Simulation summary

formula	symmetry	method	remark	result
InAlPAs	Pmm2	DFT (PBEsol)	-	unit cell volume 96.10 Å³; number of formula units Z 1; volume per atom 24.02 Å³
chlorine trifluoride	Cmc2₁	rev-vdW-DF2	doubtful	unit-cell volume (16 atoms) 243.3 Å³